Task: estimate the r2SCAN meta-GGA result for LaC₆N₉ in Cmcm.
Answer: one-dimensional rms displacement of La atoms at 298 K 0.105 Å, one-dimensional rms displacement of C atoms at 298 K 0.139 Å and one-dimensional rms displacement of N atoms at 298 K 0.162 Å

Q: What does r2SCAN meta-GGA give for In₂ScYO₆ in R3?
A: The frequency of the strongest IR mode is 399 1/cm, the maximum IR mode intensity is 3098 km/mol, the sum of infrared (IR) band intensities is 8643 km/mol and the highest LO frequency of the IR-active modes is 641 1/cm.

Task: estimate the r2SCAN meta-GGA result for TaZn₂N₃ in Cmc2₁.
Answer: elastic constant C11 234 GPa, elastic constant C12 108 GPa, elastic constant C13 107 GPa, elastic constant C22 244 GPa, elastic constant C23 126 GPa and elastic constant C33 253 GPa

Task: estimate the r2SCAN+SOC result for electrons as charge carriers in RuP₃ in P1̄ (remark: The undoped crystal's own electrons and holes change the coefficient by 10 μV/K or more up to 10¹⁸ per cm³ at 900 K, and the second set's often at heavier doping and lower temperature too. Those values hang on the gap, and on giving electrons and holes the same relaxation time. r2SCAN usually makes a gap too narrow. HSE06 gives these bands a gap of 1.91 eV).
Answer: S (600 K, doping 1e+18 cm⁻³) -644 μV K⁻¹, S (600 K, doping 1e+19 cm⁻³) -447 μV K⁻¹, S (600 K, doping 1e+20 cm⁻³) -255 μV K⁻¹ and S (600 K, doping 1e+21 cm⁻³) -97 μV K⁻¹

Q: What does HSE06 hybrid DFT give for Cs₂UO₁₄N₄ in P2₁/c?
A: The calculated band-gap energy is 4.04 eV.

Task: estimate the r2SCAN+rVV10 with HSE06 band edges result for MgCN₂(112̄0)/SnO₂(101), fit 3.
Answer: VBO (MgCN₂ relative to SnO₂) 1.40 eV and CBO (MgCN₂ relative to SnO₂) 3.57 eV

Task: estimate the vdW-DF2 result for Bi₂Cd in P3̄m1.
Answer: mean atomic volume 37.3 Å^3/atom

Task: estimate the r2SCAN meta-GGA result for Al₅Sr₅Sb in P6̄m2.
Answer: antimony electric field gradient (Vzz) -2.81 ×10²¹ V/m², EFG asymmetry (Sb) 0.00, absolute value of the nuclear quadrupole coupling constant of antimony 36.8 MHz and frequency of the uppermost Sb NQR line 11.1 MHz